Simulation summary

Calculations on ScPd5Al (P4/mmm) with r²SCAN yield a unit cell volume of 111.4 Å³ and a number of formula units Z of 1.
Calculations on Li2HCl (R-3m) with r²SCAN yield a unit cell volume (hexagonal axes) of 157.8 Å³, a number of formula units Z of 3 and a volume per atom of 13.15 Å³.
With PET-OMat-S (machine-learned potential), we obtain for NbRuSi2 (P4/nmm) a unit cell volume (8 atoms) of 121.5 Å³.
Calculations on Na2O (Fm-3m) with r²SCAN yield a unit cell volume of 166.2 Å³ and a number of formula units Z of 4.
With PET-MAD-S 1.6 (machine-learned potential), we obtain for Cu2W2O7 (P-1) a unit cell volume of 267.3 Å³ and a number of formula units Z of 2.
With r²SCAN+U, we obtain for CuMn2O4 (Imma) a unit cell volume of 300.4 Å³, a number of formula units Z of 4 and a volume per atom of 10.73 Å³.
Calculations on USb2O6 (C2/m) with r²SCAN+D4 yield a unit cell volume of 267.7 Å³ and a number of formula units Z of 2.
Calculations on K3BiF6 (R3) with DFT-LDA yield a unit cell volume (hexagonal axes) of 541.2 Å³ and a number of formula units Z of 3.
With PET-OMat-S (machine-learned potential), we obtain for MgPb2TeO6 (I4/mmm) a unit cell volume (Z = 2) of 263.4 Å³ and a volume per atom of 13.17 Å³.
Calculations on In2Al4N3P3 (Cm) with MACE-MPA-0 (machine-learned potential) yield a unit cell volume (Z = 2) of 398.2 Å³.
With HSE, we obtain for ZrRhP (Pnma) a unit cell volume of 180.7 Å³ and a number of formula units Z of 4.
With r²SCAN+D3(BJ), we obtain for HfS2 (R-3m) a unit cell volume (hexagonal axes, Z = 3) of 205.7 Å³.
With DFT-LDA, we obtain for HfTi3Si4 (Pm) a unit cell volume of 118.0 Å³ and a number of formula units Z of 1.
With r²SCAN, we obtain for fluorite-type SrCl2 a unit cell volume of 342.2 Å³ and a number of atoms in the cell of 12.
Calculations on Ba2MnRu3As4 (P4/nmm) with r²SCAN yield a unit cell volume of 439.2 Å³ and a number of formula units Z of 2.
With r²SCAN, we obtain for Ta5Pd2 (I4/mmm) a unit cell volume (14 atoms) of 239.1 Å³ and a volume per atom of 17.08 Å³.
Calculations on Os7Si8 (R3) with r²SCAN yield a unit cell volume (hexagonal axes) of 617.4 Å³, a number of atoms in the cell of 45 and a volume per atom of 13.72 Å³.
With PET-OMat-S (machine-learned potential), we obtain for fluorite-type LaH2 a unit cell volume (12 atoms) of 180.6 Å³.
With r²SCAN+rVV10, we obtain for Ba4Sr3Zn (P4/mmm) a unit cell volume of 423.4 Å³, a number of formula units Z of 1 and a volume per atom of 52.92 Å³.
With r²SCAN, we obtain for HgSnSbBi (R3m) a unit cell volume (hexagonal axes, 12 atoms) of 445.4 Å³.
With GGA-PBEsol, we obtain for Cs2SiF6 (Fm-3m) a unit cell volume of 687.5 Å³ and a number of formula units Z of 4.
Calculations on Pt5S (C2/m) with HSE yield a unit cell volume of 185.3 Å³ and a number of formula units Z of 2.
With MS-B86bl, we obtain for Pd3FeCu2 (P4/mmm) a unit cell volume (Z = 1) of 80.17 Å³.
Calculations on AgCd (Pm-3m) with DFT-LDA yield a unit cell volume of 34.57 Å³ and a number of formula units Z of 1.